compound	symmetry	case	method	static frequency of the lowest optical mode at Γ at 300 K by SCPH in a learned potential [cm⁻¹]
yttrium copper oxide Y₃CuO₆	P1̄, triclinic	temperature: 300	PET-OMAD, anharmonic (SCPH), static frequency at 300 K, on a structure that the potential relaxed and DFT didn't	103